crystal	space group	theory	remark	ΔH_mix relative to Ag2BiAsO6 (C2) and Li2BiAsO6 (C2) [meV/atom]
LiAgBiAsO6	R3	HSE06 hybrid DFT	doubtful: the cell and its end members may not have kept one structure	12.31